Calculated properties

* CaCuP [P6₃/mmc]: GGA-PBEsol volume of the conventional unit cell 107.4 Å³, number of formula units Z 2
* BaCaAsBr [R-3m]: r²SCAN volume of the conventional unit cell (hexagonal axes, Z = 6) 841.1 Å³
* Cd₅ZnTe₂S₂Se₂ [Cm]: Stillinger-Weber (force field) volume of the conventional unit cell 663.4 Å³, number of atoms in the cell 24
* PbCdZn₂Se₄ [I-4]: GGA-PBEsol volume of the conventional unit cell 434.9 Å³, number of atoms in the cell 16, volume per atom 27.18 Å³